DFT results

DFT-r2SCAN predicts that La2Zn6Ga3 [P-62m] has a 5d-projected local density of states at the Fermi level per eV per lanthanum atom of 0.91, a 4f-projected local density of states at the Fermi level per eV per lanthanum atom of 0.12, a 3d-projected local density of states at the Fermi level per eV per zinc atom of 0.016, a 4s-projected local density of states at the Fermi level per eV per gallium atom of 0.019 and a 4p-projected local density of states at the Fermi level per eV per gallium atom of 0.64.
DFT-r2SCAN predicts that LiCdZn2F8 [C2/m, #12] has a 4d-projected local density of states at the Fermi level per eV per cadmium atom of 0.18, a 3d-projected local density of states at the Fermi level per eV per zinc atom of 0.57 and a 2p-projected local density of states at the Fermi level per eV per fluorine atom of 0.35.
DFT-r2SCAN predicts that Zr2PdPt9 [P4/mmm, #123] has a 4d-projected local density of states at the Fermi level per eV per zirconium atom of 0.32, a 4d-projected local density of states at the Fermi level per eV per palladium atom of 1.10 and a 5d-projected local density of states at the Fermi level per eV per platinum atom of 0.75.
DFT-r2SCAN gives LaTiAsO2 [Cmcm, #63] a 5d-projected local density of states at the Fermi level per eV per lanthanum atom of 0.001, a 4f-projected local density of states at the Fermi level per eV per lanthanum atom of 0.001, a 3d-projected local density of states at the Fermi level per eV per titanium atom of 0.019, a 4s-projected local density of states at the Fermi level per eV per arsenic atom of 0.00, a 4p-projected local density of states at the Fermi level per eV per arsenic atom of 0.035 and a 2p-projected local density of states at the Fermi level per eV per oxygen atom of 0.002.